Within HSE06, LiTlTcF6 in P-31c is found to have a computed band-gap energy of 4.25 eV.

Within AM05, Ti3GaN2 in P63/mmc is found to have a computed band-gap energy of 0.00 eV.

Within HSE06, monoclinic Ag2CdGeS3Se in Cm is found to have a computed band-gap energy of 1.42 eV.

PbHgSeTe in P2/m was studied in LAK, where its computed band-gap energy equals 0.00 eV.

Within r2SCAN+rVV10, C16H15N3O4 in P-1 is found to have a computed band-gap energy of 2.45 eV.

In2Al3Sb5 in R3m was studied in r2SCANh, where its computed band-gap energy equals 1.42 eV.

cubic AlCl6KRb2 in Fm-3m was studied in HSE06, where its computed band-gap energy equals 6.19 eV.

tetragonal ordered Ba0.25Sr0.75NiSi in I4mm (+2.25% biaxial strain in (100), no Poisson relaxation) was studied in HSE06, where its computed band-gap energy equals 0.00 eV.